{"compound": "monoclinic CaAl4O7 (110) with a tetragonal SnO (001) overlayer", "method": "r2SCAN+rVV10", "work of separation (WoS) [J/m^2]": 0.63, "shortest distance across the interface [Å]": 2.69, "interface dipole [eV]": -0.33}
{"compound": "BaHfIr", "space_group": "P4/nmm", "method": "r²SCAN", "g(E_F) [per eV per atom]": 0.76}
{"compound": "orthorhombic HgGdFrSe3", "space_group": "Cmcm", "method": "r2SCAN+rVV10", "mean atomic volume [A^3/atom]": 32}
{"compound": "Ni3ZnAlSi5", "space_group": "P3m1", "method": "r²SCAN", "calculated density [g/cm³]": 4.83, "energy relative to competing phases [meV/atom]": 208, "cohesive energy [eV atom⁻¹]": 4.42, "density of states at the Fermi level [per eV per atom]": 0.24}
{"compound": "HfSiO4 covered by crystalline Nb3TaC4, with 7 O/nm² at the interface", "method": "r2SCAN with HSE06 band edges", "remark": "a learned potential made the glass; doubtful", "p-SBH [eV]": 4.164}
{"compound": "Ga2TiO5", "space_group": "C2/c", "system": "holes", "method": "HSE06 + spin-orbit coupling", "thermopower at 300 K for a doping level of 1e+18 cm⁻³ [μV K⁻¹]": 685, "thermopower at 300 K for a doping level of 1e+19 cm⁻³ [μV K⁻¹]": 488, "thermopower at 300 K for a doping level of 1e+20 cm⁻³ [μV K⁻¹]": 296, "thermopower at 300 K for a doping level of 1e+21 cm⁻³ [μV K⁻¹]": 135}
{"compound": "C6H6BNO4", "space_group": "P21/c", "method": "r2SCAN+rVV10", "VB1–VB2 splitting [eV]": 0.00}
{"compound": "rhombohedral NiYO3", "space_group": "R-3c", "observed": "NiYO3 (monoclinic perovskite, P21/c): ordered moment = 1.4 μB (for Ni, Ni2+ site of charge-disproportionated structure)", "method": "r2SCAN+U", "local magnetic moment on Ni [μB]": 1.15, "local magnetic moment on O [μB]": -0.07}
{"compound": "wurtzite AlN", "system": "Ti incorporated on the Al sublattice neighboring S incorporated on the N sublattice (Ti_Al–S_N)", "method": "r²SCAN", "remark": "at or just beyond a band edge in HSE06", "(0/-1) CTL above the VBM [eV]": 5.12}
{"compound": "hexagonal AlN (11-20) with a cubic Th (110) overlayer, coincidence cell 3", "method": "r2SCAN+rVV10", "remark": "this method failed a lab check: work of separation", "work of separation (WoS) [J/m^2]": 2.19}
{"compound": "Pm-3m SrTiO3(100) on Fm-3m MnSe(100)", "method": "r2SCAN+rVV10", "work of separation (WoS) [J/m^2]": 1.12, "shortest distance across the interface [Å]": 2.27, "interface dipole [eV]": -3.36}
{"compound": "monoclinic MnTl3Sb2Se6", "space_group": "C2/m", "method": "r2SCAN+rVV10", "average Bader volume per Tl atom [Å^3]": 28.6, "average Bader volume per Mn atom [Å^3]": 12.6, "average Bader volume per Sb atom [Å^3]": 21.9, "average Bader volume per Se atom [Å^3]": 29.1}